First-principles data

HfNbO4 (Cmmm) was studied in r2SCAN+rVV10, where its bulk elastic modulus equals 232 GPa.